{"compound": "a-B₀.₆Si₀.₄O₁.₇ on top of ML MoS₂", "method": "r2SCAN with hybrid band edges", "remark": "a learned potential made the glass; this method failed its lab check", "electron barrier height [eV]": 3.873, "hole barrier height [eV]": 4.527}
{"compound": "HfO₂(001) (baddeleyite structure) covered by CuAu(101)", "method": "r2SCAN+rVV10 with HSE06 band edges", "electron injection barrier [eV]": 1.92}
{"compound": "hexagonal La(0001)/BAs(111)A interface, coincidence cell 3", "method": "r2SCAN+rVV10 with HSE06 band edges", "remark": "this method failed a lab check: a barrier's change between two metals on one substrate", "electron injection barrier [eV]": 0.977, "hole injection barrier [eV]": 0.778}
{"compound": "amorphous Ga0.8Si0.2O1.16N0.29 on monolayer MoTe2", "method": "r2SCAN with hybrid band edges", "remark": "a learned potential made the glass; this method failed its lab check", "electron barrier height [eV]": -0.237, "hole barrier height [eV]": 3.215}
{"compound": "PdSb₂(110)/RbHoSe₂(101̄4) interface", "method": "r2SCAN+rVV10 with HSE06 band edges", "remark": "this method failed a lab check: a barrier's change between two metals on one substrate; 4f levels left out", "electron injection barrier [eV]": 1.28, "hole injection barrier [eV]": 1.29}
{"compound": "a-Zr₀.₇Sc₀.₃O₁.₈₅ on top of 4H-SiC", "method": "r2SCAN with hybrid band edges", "remark": "a learned potential made the glass; this method failed a lab check: barrier for electrons", "electron barrier height [eV]": 0.337}
{"compound": "NbRh₃(111)/ZnPdF₆(011̄2) interface", "method": "r2SCAN+rVV10 with HSE06 band edges", "remark": "this method failed a lab check: a barrier's change between two metals on one substrate", "electron injection barrier [eV]": 0.52, "hole injection barrier [eV]": 3.38}
{"compound": "PdSi(101)/Ga₂Te₅(100) interface", "method": "r2SCAN+rVV10 with HSE06 band edges", "remark": "this method failed a lab check: a barrier's change between two metals on one substrate", "electron injection barrier [eV]": 1.29, "hole injection barrier [eV]": 0.20}
{"compound": "Fe₃Al₂Si₄(010)/Sb₂Se₃(100) interface", "method": "r2SCAN+rVV10 with HSE06 band edges", "remark": "this method failed a lab check: a barrier's change between two metals on one substrate", "electron injection barrier [eV]": 0.494, "hole injection barrier [eV]": 0.846}
{"compound": "SiGe(001) covered by NiAs", "method": "r2SCAN with HSE06 band edges", "remark": "this method failed its lab check", "electron injection barrier [eV]": 0.67, "hole injection barrier [eV]": 0.36}
{"compound": "diamond(001) covered by YIr", "method": "r2SCAN with HSE06 band edges", "remark": "this method failed its lab check", "electron injection barrier [eV]": 4.66, "hole injection barrier [eV]": 0.64}
{"compound": "Ge(110) covered by PtCoO₂", "method": "r2SCAN with HSE06 band edges", "remark": "this method failed its lab check", "electron injection barrier [eV]": 0.37, "hole injection barrier [eV]": 0.29}